First-principles data

AgInI2 (space group C2/m)
functional: r²SCAN+rVV10
energy separation ΔE to the next valence band: 0.40 eV